Simulation summary

CdAsP (space group I2_12_12_1, no. 24) | r2SCANh | net moment: 0.00 μB per atom